DFT results

Formula & Space group & Theory & Result \\
\hline
Nb2RuB2 & No. 128 & r²SCAN & unit cell volume 237.0 Å³; number of formula units Z 4; volume per atom 11.85 Å³ \\
GaY2BBi4 & No. 156 & GGA-PBE & unit cell volume (Z = 1) 277.9 Å³ \\
Sn2Zr2Se7Te & Pm & rev-vdW-DF2 & volume of the unit cell 322.2 Å³; number of formula units Z 1; volume per atom 26.85 Å³ \\
Mn2Fe3 & No. 69 & MEAM (force field) & cell volume V 239.2 Å³; number of atoms in the cell 20 \\
SrCuAgSn2 & I-4m2 & r²SCAN & volume of the conventional unit cell (10 atoms) 241.8 Å³ \\
CdHgSSe & No. 156 & Stillinger-Weber (force field) & unit cell volume 105.5 Å³; number of formula units Z 1 \\
Sc2Zr6SO & Fm-3m & r²SCAN & unit cell volume (40 atoms) 840.8 Å³ \\
Co2As & P4/nmm & GGA-PBEsol & cell volume 71.06 Å³; number of formula units Z 2 \\
LaIrSiP & No. 129 & PET-OMat-S (machine-learned potential) & volume of the unit cell (Z = 2) 160.4 Å³ \\
Li2GaAlGe2 & No. 216 & PET-OMat-S (machine-learned potential) & unit cell volume 1752 Å³; number of formula units Z 16 \\
Ba8CuAu3 & No. 166 & r²SCAN+rVV10 & unit-cell volume (hexagonal axes, Z = 3) 1714 Å³; volume per atom 47.60 Å³ \\
Mg2ZnTe3 & No. 9 & r²SCAN+rVV10 & unit cell volume 757.9 Å³; number of formula units Z 4 \\
TaZr2Ge6 & No. 21 & PET-OMat-S (machine-learned potential) & unit-cell volume (18 atoms) 318.4 Å³ \\
K2Li4Mn3S6 & No. 35 & r²SCAN & unit cell volume 619.8 Å³; number of atoms in the cell 30 \\
Cs2HfCl6 & Fm-3m & SevenNet-l3i5 (machine-learned potential) & volume of the unit cell 1241 Å³; number of formula units Z 4 \\
MgHfO3 & R32 & PBEsol+U & volume of the conventional unit cell (hexagonal axes, 30 atoms) 364.6 Å³; volume per atom 12.15 Å³ \\